| Compound | Functional | Remark | Result |
|---|---|---|---|
| film of hexagonal Zr(0001) on monoclinic As₂S₃(010) | r2SCAN+rVV10 | this method failed a lab check: work of separation | work of separation 3.69 J m⁻² |
| film of cubic GaP(110) on cubic ZnAl₂O₄(110) | r2SCAN+rVV10 | - | work of separation 1.23 J m⁻²; shortest distance across the interface 1.92 Å; interface dipole Δ 0.30 eV |
| Fd-3m MgAl2O4(110) on F-43m ZnSe(110) | r2SCAN+rVV10 | - | work of separation 0.995 J m⁻²; shortest distance across the interface 1.97 Å; interface dipole Δ -0.957 eV |
| film of monoclinic NbSb₂(201̄) on cubic Laves phase YNi₂(100) | r2SCAN+rVV10 | - | work of separation 2.50 J m⁻²; shortest distance across the interface 2.41 Å; Φ(NbSb₂) − Φ(YNi₂) 0.94 eV |
| film of cubic RuSi(110) on trigonal Si₃N₄(101̄0) | r2SCAN+rVV10 | - | work of separation 2.45 J m⁻²; shortest distance across the interface 1.76 Å; interface dipole Δ 1.05 eV |
| Pnma Co2Si(101) on P21/m HfSe3(001) | r2SCAN+rVV10 | this method failed a lab check: work of separation | work of separation 1.63 J m⁻² |
| Ag(111)/In₂O₃(110) (bixbyite structure) | r2SCAN+rVV10 | this method failed a lab check: a work of adhesion's change between two substrates | work of separation 1.26 J m⁻²; min(W_sep, 2γ_metal) 1.26 J m⁻²; contact angle (CA) 89 ° |
| film of CsCl-type HoRh(100) on cubic AlSb(110) | r2SCAN+rVV10 | this method failed a lab check: work of separation | work of separation 2.99 J m⁻² |